{"compound": "Mg3N2", "space_group": "P63/mmc, #194", "system": "(0001)-plane biaxial strain: -2.25%, cell clamped out of plane", "method": "SG4", "minimum optical phonon frequency ω_min at the Γ point (imaginary modes negative) [1/cm]": 135.3}
{"compound": "Ti2CoAl", "space_group": "F-43m", "method": "SevenNet-l3i5 (machine-learned potential)", "minimum optical phonon frequency ω_min at the Γ point (imaginary modes negative) [1/cm]": 88.59}